Computed values

Task: estimate the r2SCAN meta-GGA result for MgPd₃Zn₃ (space group R-3m, #166).
Answer: energy above hull 58 meV/atom, cohesive energy 3.15 eV/atom, states at Fermi level 0.34 per eV per atom, unenhanced Sommerfeld coefficient 5.67 mJ/(mol K²) and density 8.10 g/cm³

Task: estimate the PBEsol+DMFT result for V3S4Se2 (space group P3m1).
Answer: electronic heat capacity coefficient γ 35.667 mJ/(mol K²)

Q: What does r2SCAN meta-GGA give for Pr₃Pt₃Sb₄ (space group I-43d, #220) (remark: 4f levels left out)?
A: The energy above hull is 38 meV/atom, the states at Fermi level is 0.70 per eV per atom, the unenhanced Sommerfeld coefficient is 16.5 mJ/(mol K²), the density is 9.96 g/cm³ and the formation energy with spin-orbit coupling is -1.127 eV/atom.

Q: What does r2SCAN meta-GGA give for La₃CO₂ (space group Immm, #71)?
A: The energy above hull is 0.0 meV/atom, the cohesive energy is 6.35 eV/atom, the states at Fermi level is 0.26 per eV per atom, the unenhanced Sommerfeld coefficient is 3.66 mJ/(mol K²) and the density is 6.93 g/cm³.

Q: What does r2SCAN meta-GGA give for BaCu₂Sb₂ (space group I4/mmm, #139)?
A: The energy above hull is 36 meV/atom, the cohesive energy is 3.50 eV/atom, the states at Fermi level is 0.35 per eV per atom, the unenhanced Sommerfeld coefficient is 4.10 mJ/(mol K²), the density is 6.96 g/cm³ and the formation energy with spin-orbit coupling is -0.513 eV/atom.

Q: What does PET-OMAD-S (machine-learned potential) give for fluorite-type SrCl₂ (space group Fm-3m, #225)?
A: The mean linear thermal expansion coefficient at 300 K is 23.79 10⁻⁶/K, the mean Grüneisen parameter at 300 K is 1.816, the heat capacity at constant pressure at 300 K is 74.91 J/(mol K) and the entropy at 298.15 K is 115.50 J/(mol K).
In experiments on SrCl2 (Fm-3m), the linear thermal expansion coefficient is 29 10⁻⁶/K (approximate, from initial measurements), the heat capacity is 18.07 cal/(mol K) (α, 298 K) and the standard entropy is 27.45 cal/(mol K) (CaF2 type, 298 K).

Task: estimate the r2SCAN+rVV10 result for Y₆P₂Te₃Se (space group C2/m, #12).
Answer: energy above hull 8 meV/atom, cohesive energy 5.45 eV/atom, states at Fermi level 0.32 per eV per atom, unenhanced Sommerfeld coefficient 9.0 mJ/(mol K²), density 5.65 g/cm³ and formation energy with spin-orbit coupling -1.829 eV/atom

Task: estimate the PBEsol+DMFT result for MoSbAs (space group Cmc2₁, #36).
Answer: electronic heat capacity coefficient γ 0.444 mJ/(mol K²)

Q: What does r2SCAN+rVV10 give for C₁₀H₁₂O₁₄Y₂ (space group P-1, #2)?
A: The vibrational entropy (50 K) is 46 J/(mol K), the vibrational entropy (100 K) is 141 J/(mol K), the vibrational entropy (200 K) is 327 J/(mol K), the vibrational entropy (298 K) is 483 J/(mol K), the vibrational entropy (600 K) is 866 J/(mol K) and the vibrational entropy (1000 K) is 1231 J/(mol K).

Task: estimate the r2SCAN meta-GGA result for BaMg₂O₃ (space group Immm, #71).
Answer: vibrational entropy (50 K) 8.4 J/(mol K), vibrational entropy (100 K) 29.4 J/(mol K), vibrational entropy (200 K) 78.6 J/(mol K), vibrational entropy (298 K) 121.8 J/(mol K), vibrational entropy (600 K) 214.2 J/(mol K) and vibrational entropy (1000 K) 288.0 J/(mol K)

Task: estimate the DFT (PBEsol) result for chalcopyrite CdSnAs₂.
Answer: heat capacity at constant pressure at 300 K 95.48 J/(mol K) and entropy at 298.15 K 160.96 J/(mol K)
When it is measured, the heat capacity is 97.6 J/(mol K) and the standard entropy is 173.3 J/(mol K).

Q: What does PBEsol+DMFT give for TiRuIrIn (space group F-43m, #216)?
A: The electronic heat capacity coefficient γ is 0.964 mJ/(mol K²).

Task: estimate the r2SCAN meta-GGA result for Ta₄Cr₃Mn (space group P4/mmm, #123).
Answer: energy above hull 64 meV/atom, cohesive energy 5.66 eV/atom, states at Fermi level 0.66 per eV per atom, unenhanced Sommerfeld coefficient 12.40 mJ/(mol K²), density 13.24 g/cm³ and formation energy with spin-orbit coupling 0.013 eV/atom

Q: What does r2SCAN meta-GGA give for ScMg2Pt (space group F-43m)?
A: The energy above hull is 75 meV/atom, the cohesive energy is 3.92 eV/atom, the states at Fermi level is 0.68 per eV per atom, the unenhanced Sommerfeld coefficient is 6.44 mJ/(mol K²), the density is 6.59 g/cm³ and the formation energy with spin-orbit coupling is -0.633 eV/atom.

Q: What does r2SCAN meta-GGA give for BaMg (space group Pm-3m, #221)?
A: The mean linear thermal expansion coefficient at 300 K is 18.61 10⁻⁶/K, the mean Grüneisen parameter at 300 K is 0.937, the heat capacity at constant pressure at 300 K is 50.96 J/(mol K) and the entropy at 298.15 K is 98.68 J/(mol K).

Q: What does r2SCAN meta-GGA give for Ba₃Al₂N₄ (space group C2/c, #15)?
A: The isochoric heat capacity (50 K) is 49.5 J/(mol K), the isochoric heat capacity (100 K) is 90.0 J/(mol K), the isochoric heat capacity (200 K) is 148.5 J/(mol K), the isochoric heat capacity (298 K) is 180.0 J/(mol K), the isochoric heat capacity (600 K) is 210.6 J/(mol K) and the isochoric heat capacity (1000 K) is 219.6 J/(mol K).

Task: estimate the PBEsol+DMFT result for AlB2-type VB₂ (space group P6/mmm, #191).
Answer: electronic heat capacity coefficient γ 3.492 mJ/(mol K²)
Experiment gives it a Sommerfeld coefficient of 4.83 mJ/(mol K²).

Task: estimate the r2SCAN+rVV10 result for AgAuTe₂ (space group Immm, #71).
Answer: energy above hull 52 meV/atom, cohesive energy 3.03 eV/atom, states at Fermi level 0.28 per eV per atom, unenhanced Sommerfeld coefficient 2.64 mJ/(mol K²), density 8.81 g/cm³ and formation energy with spin-orbit coupling -0.027 eV/atom

Q: What does r2SCAN+U give for RbV(HPO₃)₂ (space group Cmc2₁, #36)?
A: The isochoric heat capacity (50 K) is 40 J/(mol K), the isochoric heat capacity (100 K) is 86 J/(mol K), the isochoric heat capacity (200 K) is 145 J/(mol K), the isochoric heat capacity (298 K) is 181 J/(mol K), the isochoric heat capacity (600 K) is 242 J/(mol K) and the isochoric heat capacity (1000 K) is 271 J/(mol K).

Q: What does PBEsol+DMFT give for PdNi2AuIn2 (space group Cmmm)?
A: The electronic heat capacity coefficient γ is 10.638 mJ/(mol K²).

Q: What does r2SCAN meta-GGA give for Y3FeAl3Si2 (space group P-62m)?
A: The energy above hull is 6 meV/atom, the cohesive energy is 4.78 eV/atom, the states at Fermi level is 0.17 per eV per atom, the unenhanced Sommerfeld coefficient is 3.69 mJ/(mol K²) and the density is 4.44 g/cm³.

Task: estimate the PBEsol+DMFT result for Ti₂Sn (space group I4/mmm, #139) ([001], [100] shear strain component = +3.6%).
Answer: electronic heat capacity coefficient γ 9.900 mJ/(mol K²)

Q: What does r2SCAN+rVV10 give for Pd₅RhTe₁₂ (space group C2/m, #12)?
A: The energy above hull is 30 meV/atom, the cohesive energy is 3.57 eV/atom, the states at Fermi level is 0.39 per eV per atom, the unenhanced Sommerfeld coefficient is 16.6 mJ/(mol K²), the density is 7.83 g/cm³ and the formation energy with spin-orbit coupling is -0.339 eV/atom.

Task: estimate the r2SCAN meta-GGA result for TlSc3N2 (space group P63/mmc).
Answer: energy above hull 1 meV/atom, cohesive energy 5.55 eV/atom, states at Fermi level 0.31 per eV per atom, unenhanced Sommerfeld coefficient 4.38 mJ/(mol K²), density 6.68 g/cm³ and formation energy with spin-orbit coupling -1.608 eV/atom